Simulation summary

[GGA-PBEsol] cubic Cr4NbTa (space group F-43m): unit cell volume (24 atoms) = 323.3 Å³
[GGA-PBEsol] cubic InAgLaSr (space group F-43m): unit cell volume (Z = 4) = 464.6 Å³
[r²SCAN] cubic SnLu3O (space group Pm-3m): unit cell volume = 99.85 Å³, number of atoms in the cell = 5, volume per atom = 19.97 Å³
[r²SCAN] trigonal Ag2PdF6 (space group P-31m): unit cell volume (Z = 1) = 127.6 Å³